Calculated properties

[r²SCAN with HSE06 band edges] Ti3Sn7O20 (Cmmm, No. 65), point defect Nb(Ti), site 4l at 0 0.5 0.3 (remark: further charges may be stable): emission FWHM at 300 K for hole capture in charge state 0 = 0.60 eV
[r²SCAN with HSE06 band edges] MgMoO4·H2O (P-1, No. 2), point defect F(O), site 2i at 0.14 0.63 0.83: emission FWHM at 300 K for hole capture in charge state 0 = 0.83 eV
[r²SCAN with HSE06 band edges] clinopyroxene ZnSiO3 (C2/c), Si on Zn's site, site 4e at 0 0.77 0.25 (remark: further charges may be stable): emission FWHM at 300 K for hole capture in charge state +1 = 1.02 eV
[r²SCAN with HSE06 band edges] Ge(SeO3)2 (Pa-3), Sb on Ge's site (remark: further charges may be stable): emission FWHM at 300 K for hole capture in charge state -1 = 0.70 eV
[r²SCAN+rVV10 with HSE06 band edges] trigonal antimony(III) iodide, point defect Li(i) (remark: further charges may be stable): emission FWHM at 300 K for hole capture in charge state 0 = 0.45 eV
[r²SCAN with HSE06 band edges] GaAlO3 (R32), Mg on Al's site: 300 K emission peak width (FWHM) for capture of a CBM electron by the 0 charge state = 0.70 eV
[r²SCAN with HSE06 band edges] Zr3GeO8 (I-42m), Nb on Zr's site, site 2a at 0 0 0: emission FWHM at 300 K for hole capture in charge state 0 = 0.59 eV
[r²SCAN with HSE06 band edges] Mg3V2O8 (magnesium orthovanadate) (R-3m, No. 166), point defect Tm(Mg): emission FWHM at 300 K for hole capture in charge state 0 = 0.46 eV